First-principles data

With HSE06+SOC, we obtain for valence-band holes in Cd2SnGeAs4 (No. 82) a maximum power factor divided by relaxation time at 300 K of 6.9 ×10¹⁰ W/(m K² s), a maximum power factor divided by relaxation time at 600 K of 25 ×10¹⁰ W/(m K² s) and a maximum power factor divided by relaxation time at 900 K of 47 ×10¹⁰ W/(m K² s).
Calculations on CeCrSbO6 (No. 163) with r2SCAN+U shifted to the HSE06 gap yield a refractive index in the long-wavelength limit of 2.15, an ε_inf of 4.63, a refractive index at 589 nm of 2.27, a long-wavelength Δn of 0.003, a birefringence (λ = 589 nm) of 0.033 and an E_onset (direct absorption, α = 1/μm) of 2.78 eV.
With DFT (PBEsol), we obtain for RuPt (R-3m) a lattice parameter a of 2.716 Å and a c of 13.29 Å.
With r2SCAN+U, we obtain for Sr2UAmO6 (P21/c) a modulus of the U atomic spin moment with SO coupling of 0.89 μ_B, a modulus of the Am atomic spin moment with SO coupling of 5.18 μ_B and a spin contribution to the total magnetic moment with SOC of 6.78 μB per formula unit.
Calculations on non-crystalline W0.45Al0.25Hf0.15Si0.15 with DFT (r2SCAN) (remark: a learned potential made the glass; some cells are partly ordered) yield a mass per unit volume of 12.2 g/cc.
Calculations on CsVI3 (No. 194) with r2SCAN+SOC yield a magnetic anisotropy constant K of -0.21 MJ/m³ and a magnetic anisotropy energy (MAE) of -0.26 meV per magnetic atom.
Calculations on GeSiC2 (R3m) with DFT (r2SCAN) yield a frequency of the lowest Γ-point optical mode (negative values denote imaginary frequencies) of 176.9 cm⁻¹, an average κL at 300 K of 195.3 W/mK, a κph(300 K) perpendicular to the c axis of 223.2 W/mK, a phonon thermal conductivity along the c-axis at 300 K of 139.6 W/mK and an average lattice thermal conductivity of the isotopically pure crystal at 300 K of 256.0 W/mK.
Calculations on BaCeAg2Cl8 (No. 2) with r2SCAN+rVV10 yield an electron effective mass of 24.00 m₀.